Simulation summary

Within anisotropic Eliashberg theory in r²SCAN, β1-Cu3Al [Fm-3m] is found to have a superconducting transition temperature from anisotropic Eliashberg theory in r2SCAN, including any correction for spin-orbit coupling of 0.0 K.